monoclinic Mn6O11F [Cm] by r2SCAN+U -> asymptotic Curie temperature 43 K